r2SCAN+rVV10 gives CrSCl in P3m1 a magnetic moment per formula unit of 3.0 μB.

r²SCAN gives ZnAuCuTi in F-43m a magnetic moment per formula unit of 0.00 μB.

r²SCAN gives Cr3Mn3In2 in P4/mmm a magnetic moment per formula unit of 8.06 μB.

r2SCAN+rVV10 gives Bi2OF3 in Pn-3m a magnetic moment per formula unit of 0.00 μB.

r2SCAN+rVV10 predicts that In2Ag2SiS6 in Cc has a magnetic moment per formula unit of 0.00 μB.

r²SCAN predicts that V2LiN3 in C2/m (remark: the magnetic order is undecided) has a magnetic moment per formula unit of 0.44 μB.

GGA-PBEsol gives PdPtFeV in I-4m2 (remark: doubtful) a magnetic moment per formula unit of 1.45 μB.

r²SCAN gives Fe2AgO4 in P-1 a magnetic moment per formula unit of 0.00 μB.

r²SCAN gives Ni3LuH in Pm-3m a magnetic moment per formula unit of 0.00 μB.

GGA-PBEsol gives AlInMn in Fmmm (remark: another spin order may be lower) a magnetic moment per formula unit of 1.45 μB.

rVV10 gives VZr3Se8 in R-3m (remark: another spin order may be lower) a magnetic moment per formula unit of 1.10 μB.

r²SCAN predicts that IrZnF6 in R-3 has a magnetic moment per formula unit of 1.00 μB.

r²SCAN predicts that NiPd2 in P-1 (remark: another spin order may be lower) has a magnetic moment per formula unit of 1.56 μB.

r2SCAN+rVV10 predicts that Cr4Sb2P3 in P21 has a magnetic moment per formula unit of 0.00 μB.

r²SCAN predicts that Mn2Ca3N4 in C2/m has a magnetic moment per formula unit of 0.00 μB.

r2SCAN+rVV10 gives antimony sesquioxide in Pnnm a magnetic moment per formula unit of 0.00 μB.

PBE+D3(BJ) predicts that Re2Ta2S7Se in P3m1 has a magnetic moment per formula unit of 0.20 μB.

GGA-PBE gives HgVAl4Se8 in F-43m (remark: another spin order may be lower) a magnetic moment per formula unit of 2.98 μB.

r2SCAN+U predicts that SrMnC2O6 in P-31c has a magnetic moment per formula unit of 0.00 μB.

SCAN gives Li2CrOCl5 in Cm (remark: another spin order may be lower) a magnetic moment per formula unit of 1.00 μB.

PBEsol+SOC predicts that MnCdTe2 in Pmm2 (remark: not the ground state) has a magnetic moment per formula unit of 5.00 μB.

r2SCANh gives chalcopyrite CuBSe2 in I-42d a magnetic moment per formula unit of 0.00 μB.

r2SCAN+U+rVV10 gives FePa6Cl15 in I4/mmm a magnetic moment per formula unit of 0.00 μB.

r²SCAN gives Al2Si7C7N2 in Pmn21 a magnetic moment per formula unit of 0.00 μB.

MS-B86bl predicts that chromous oxide in P42/mmc (remark: not the ground state) has a magnetic moment per formula unit of 3.41 μB.

HSE predicts that TiCu4O4 in Immm has a magnetic moment per formula unit of 0.00 μB.

r2SCAN+rVV10 predicts that Pb2SbTe2 in R-3m has a magnetic moment per formula unit of 0.00 μB.

r²SCAN predicts that Mo5Ge3 in I4/mcm has a magnetic moment per formula unit of 0.00 μB.

optB88-vdW predicts that KVHFI2 in Pmmm (remark: another spin order may be lower) has a magnetic moment per formula unit of 2.00 μB.

HSE predicts that Ta3Mg3N7 in R3 has a magnetic moment per formula unit of 0.00 μB.

AM05 gives FeCr2AuO4 in C2/m (remark: another spin order may be lower) a magnetic moment per formula unit of 9.00 μB.

r²SCAN gives ZnMgO2 in Pbam a magnetic moment per formula unit of 0.00 μB.